Simulation summary

CrHf3Se8 in R-3m
functional: r2SCAN+rVV10
modulus of rigidity (G): 14.4 GPa
Young's modulus E: 38.0 GPa
Poisson's ratio σ: 0.32
D_calc: 6.86 g/cc
bulk modulus under hydrostatic loading: 29.6 GPa
A^U: 8.2

GeSbTe3 in R3m, rhombohedral
functional: r2SCAN+rVV10
modulus of rigidity (G): 10.8 GPa
Young's modulus E: 29.1 GPa
Poisson's ratio σ: 0.35
D_calc: 6.37 g/cc
bulk modulus under hydrostatic loading: 30.5 GPa

Sr2MnSnSe5 in Cmc21
functional: r2SCAN+rVV10
modulus of rigidity (G): 18.5 GPa
Young's modulus E: 47.9 GPa
Poisson's ratio σ: 0.30
D_calc: 5.17 g/cc
bulk modulus under hydrostatic loading: 37.6 GPa
A^U: 0.86

Ta5Mn4Ni in P4/mmm
functional: r²SCAN
modulus of rigidity (G): 107 GPa
Young's modulus E: 280 GPa
Poisson's ratio σ: 0.31
D_calc: 13.9 g/cc
bulk modulus under hydrostatic loading: 246 GPa
A^U: 0.19

ordered Mg0.75Zn0.25O in Pm-3m, cubic
functional: r²SCAN
modulus of rigidity (G): 119 GPa
Young's modulus E: 290 GPa
Poisson's ratio σ: 0.22
D_calc: 4.46 g/cc
bulk modulus under hydrostatic loading: 173 GPa
A^U: 0.19

Ru5PtGa6 in Immm, orthorhombic
functional: r²SCAN
modulus of rigidity (G): 103 GPa
Young's modulus E: 268 GPa
Poisson's ratio σ: 0.30
D_calc: 11.4 g/cc
bulk modulus under hydrostatic loading: 223 GPa
A^U: 0.00

ordered W6PoSe5.5S5.5 in P31m, trigonal
functional: r2SCAN+D4
modulus of rigidity (G): 35 GPa
Young's modulus E: 86 GPa

Sc6PdAs2S3 in C2/m
functional: r²SCAN
modulus of rigidity (G): 53.5 GPa
Young's modulus E: 135 GPa
Poisson's ratio σ: 0.26
D_calc: 4.52 g/cc
bulk modulus under hydrostatic loading: 95.7 GPa
A^U: 0.68

holmium stannate in Fd-3m, cubic
functional: r²SCAN
modulus of rigidity (G): 105 GPa
Young's modulus E: 267 GPa

PdAg3 in I4/mmm, tetragonal
functional: r²SCAN
modulus of rigidity (G): 35.7 GPa
Young's modulus E: 97.5 GPa
Poisson's ratio σ: 0.37
D_calc: 10.8 g/cc
bulk modulus under hydrostatic loading: 121 GPa
A^U: 1.5

cesium tetrabromozincate in Pnma, orthorhombic
functional: r²SCAN
modulus of rigidity (G): 5 GPa
Young's modulus E: 14 GPa

C10H16N2O8 in P-1, triclinic
functional: r2SCAN+rVV10
modulus of rigidity (G): 7.9 GPa
Young's modulus E: 21.1 GPa
Poisson's ratio σ: 0.34
D_calc: 1.63 g/cc
bulk modulus under hydrostatic loading: 19.3 GPa
A^U: 3.1

Ba3YIr2O9 in P6_3/mmc, hexagonal
functional: r²SCAN
modulus of rigidity (G): 46.6 GPa
Young's modulus E: 125 GPa
Poisson's ratio σ: 0.34
D_calc: 7.84 g/cc
bulk modulus under hydrostatic loading: 133 GPa
A^U: 0.38

Hf3TiZn2 in P4mm
functional: r²SCAN
modulus of rigidity (G): 63.8 GPa
Young's modulus E: 162 GPa
Poisson's ratio σ: 0.27
D_calc: 10.6 g/cc
bulk modulus under hydrostatic loading: 118 GPa
A^U: 1.6

RbAuO2 in Cmcm, orthorhombic
functional: r²SCAN
modulus of rigidity (G): 14.2 GPa
Young's modulus E: 37.2 GPa
Poisson's ratio σ: 0.31
D_calc: 6.03 g/cc
bulk modulus under hydrostatic loading: 19.5 GPa
A^U: 6.9
lab value: density 6.2 g/cm³ (KCuO2 type, X-ray diffraction)

V5O12 in P1, triclinic
functional: r2SCAN+U
modulus of rigidity (G): 51.7 GPa
Young's modulus E: 130 GPa
Poisson's ratio σ: 0.25
D_calc: 3.98 g/cc
bulk modulus under hydrostatic loading: 85.9 GPa
A^U: 0.75